First-principles data

[DFT-r2SCAN] trigonal tin silicide (SnSi11) in P31m, neutral Si vacancy (site 2 of 5), supercell size: 36 atoms: mean outward shift of the defect site's first shell of neighbours = -0.136 Å, largest shift of a host atom = 0.659 Å
[DFT-r2SCAN] orthorhombic intermetallic Hf5TaRu6 in Immm, neutral Hf on the Ru site (next to 6 Hf, 6 Ru and 2 Ta), supercell size: 24 atoms: mean outward shift of the defect site's first shell of neighbours = 0.035 Å, largest shift of a host atom = 0.055 Å
[DFT-r2SCAN] triclinic intermetallic LaAu9Zn3 in P-1, neutral Au vacancy (12-fold site), supercell size: 26 atoms: mean outward shift of the defect site's first shell of neighbours = -0.091 Å, largest shift of a host atom = 0.462 Å
[DFT-r2SCAN] hexagonal intermetallic CoAl3 in P6_3/mmc, neutral Co vacancy, supercell size: 32 atoms: mean outward shift of the defect site's first shell of neighbours = -0.009 Å, largest shift of a host atom = 0.121 Å
[DFT-r2SCAN] tetragonal intermetallic TaNb14Sn in P4/mmm, neutral Nb vacancy (site 2 of 5), supercell size: 32 atoms: mean outward shift of the defect site's first shell of neighbours = -0.119 Å, largest shift of a host atom = 0.157 Å
[DFT-r2SCAN] Ti4C3Bi in R-3m, neutral Bi vacancy, 32-atom cell: mean outward shift of the defect site's first shell of neighbours = -0.022 Å, largest shift of a host atom = 0.058 Å
[DFT-r2SCAN] Nb4AlC2P in P-6m2, neutral C-on-P antisite, 32-atom cell: mean outward shift of the defect site's first shell of neighbours = -0.127 Å, largest shift of a host atom = 0.128 Å
[DFT-r2SCAN] PtAl4Si in P4/mmm, neutral Si vacancy, 24-atom cell: mean outward shift of the defect site's first shell of neighbours = -0.096 Å, largest shift of a host atom = 0.099 Å
[DFT-r2SCAN] rhombohedral indium gallium aluminum phosphide (In5GaAlP7) in R3m, neutral Al on the P site (site 3 of 7), supercell size: 42 atoms: mean outward shift of the defect site's first shell of neighbours = 0.100 Å, largest shift of a host atom = 0.249 Å
[DFT-r2SCAN] trigonal tantalum vanadium carbide (Ta4V2C3) in P3m1, neutral vanadium vacancy (site 1 of 2), supercell size: 36 atoms: mean outward shift of the defect site's first shell of neighbours = 0.073 Å, largest shift of a host atom = 0.101 Å
[DFT-r2SCAN] orthorhombic Cd2Mg2S3Se in Cmmm, neutral Se vacancy, supercell size: 32 atoms: mean outward shift of the defect site's first shell of neighbours = -0.255 Å, largest shift of a host atom = 1.163 Å
[DFT-PBEsol] monoclinic intermetallic YAu6Al in C2/m, neutral Y vacancy, supercell size: 32 atoms: mean outward shift of the defect site's first shell of neighbours = -0.209 Å, largest shift of a host atom = 0.969 Å
[DFT-r2SCAN] trigonal intermetallic MgRh2ZnGa2 in P-3m1, neutral Mg vacancy, supercell size: 36 atoms: mean outward shift of the defect site's first shell of neighbours = -0.088 Å, largest shift of a host atom = 0.290 Å
[DFT-HSE06] tetragonal magnesium cadmium zinc oxide (MgCdZn2O4) in I-42m, neutral Zn on the Cd site, supercell size: 32 atoms: mean outward shift of the defect site's first shell of neighbours = -0.165 Å, largest shift of a host atom = 0.167 Å
[DFT-r2SCAN] Cd2SSe in P3m1, neutral Se vacancy (site 1 of 2), 32-atom cell: mean outward shift of the defect site's first shell of neighbours = -0.244 Å, largest shift of a host atom = 0.565 Å
[DFT-PBEsol] orthorhombic gold tin antimonide (AuSn4Sb3) in Pmn2_1, neutral Sn vacancy (site 2 of 3), supercell size: 32 atoms (remark: doubtful: a label or description may not fit the structure that was computed): mean outward shift of the defect site's first shell of neighbours = -0.784 Å, largest shift of a host atom = 2.094 Å